First-principles data

Crystal  Space group  Method  Remark  Result
triclinic KSiSe3  P-1, No. 2  r2SCAN+rVV10  -  unit cell volume 281.6 Å³; number of atoms in the cell 10
hexagonal Zn2Ni3Ce  P6/mmm, No. 191  DFT-r2SCAN  -  unit cell volume (6 atoms) 89.28 Å³
orthorhombic Sc3GeTe2  Fddd, No. 70  DFT-PBEsol  -  unit cell volume 2218 Å³; number of atoms in the cell 96
tetragonal NiCeSb2  P4/nmm, No. 129  SevenNet-0 (machine-learned potential)  -  unit cell volume (Z = 2) 183.9 Å³; volume per atom 22.99 Å³
cubic Ni3MgB  Pm-3m, No. 221  DFT-r2SCAN  -  unit cell volume (Z = 1) 56.00 Å³
monoclinic NbW3S4Te4  Pm, No. 6  r2SCAN+D3(BJ)  -  unit cell volume 270.4 Å³; number of formula units Z 1
tetragonal Al2CoRu  I4_1/amd, No. 141  MACE-MPA-0 (machine-learned potential)  -  unit cell volume (Z = 8) 406.5 Å³
monoclinic CaSrIBr3  P2_1, No. 4  r2SCAN+rVV10  -  unit cell volume 389.8 Å³; number of atoms in the cell 12
monoclinic VMnO4  P2_1/c, No. 14  DFT-PBE  -  unit cell volume (12 atoms) 119.0 Å³
orthorhombic IrNiLa  Imma, No. 74  DFT-r2SCAN  -  unit cell volume (12 atoms) 211.2 Å³
cubic AuNiGd2  Fm-3m, No. 225  DFT-PBE  -  unit cell volume 356.6 Å³; number of formula units Z 4
orthorhombic tantalum pentoxide  Cmmm, No. 65  DFT-r2SCAN  -  unit cell volume 194.0 Å³; number of formula units Z 2
trigonal HfSc2C2O  P-3m1, No. 164  DFT-r2SCAN  -  unit cell volume 72.90 Å³; number of atoms in the cell 6
Rb2SeCl4I2  I4/m  DFT-PBEsol  -  unit cell volume (18 atoms) 578.8 Å³; volume per atom 32.16 Å³
tetragonal BiScCd  P4/nmm, No. 129  MACE-MPA-0 (machine-learned potential)  -  unit cell volume 158.1 Å³; number of formula units Z 2
cubic In6Sr4O12Te  I-43m, No. 217  MACE-MPA-0 (machine-learned potential)  -  unit cell volume (Z = 2) 1107 Å³; volume per atom 24.06 Å³
orthorhombic MgO3  Aea2, No. 41  DFT-HSE06  -  unit cell volume 149.9 Å³; number of atoms in the cell 16
tetragonal SrCsTeF  P4/nmm, No. 129  DFT-HSE06  -  unit cell volume (8 atoms) 255.7 Å³
cubic nickel oxide  F-43m, No. 216  rSCAN  doubtful  unit cell volume (Z = 4) 87.52 Å³
hexagonal Bi2Pt3Na4  P-62m, No. 189  DFT-r2SCAN  -  unit cell volume (9 atoms) 204.0 Å³; volume per atom 22.67 Å³
rhombohedral SrAsFeSnO6  R3, No. 146  DFT-PBE  -  unit cell volume (hexagonal axes, 30 atoms) 408.9 Å³; volume per atom 13.63 Å³
monoclinic Sn4Pb2Te3Se3  C2/m, No. 12  DFT-r2SCAN  -  unit cell volume 734.5 Å³; number of formula units Z 2
orthorhombic InB5N6  Amm2, No. 38  GFN1-xTB (tight binding)  doubtful: it relaxed to a cell whose proportions differ from the given one's by over 8%  unit cell volume 332.9 Å³; number of formula units Z 2
BiFeO3  Pm-3m  MACE-MPA-0 (machine-learned potential)  -  unit cell volume 61.34 Å³; number of atoms in the cell 5